{"formula": "GaCoRuNb", "sg": "F4̄3m, #216", "xc": "MS-PBEl", "formation energy [eV/atom]": -0.45}